{"compound": "SrSiAs2", "space_group": "I-42d", "method": "GGA-PBEsol", "softest optical mode frequency at q = 0 (negative if unstable) [cm^-1]": 68.70}